Simulation summary

r²SCAN run on YScPt6 [P4/mmm] finished: absorption of a small sphere in water (400 to 700 nm) = 7.6 μm²/μm³, absorption of a small sphere in water (700 to 1350 nm) = 4.8 μm²/μm³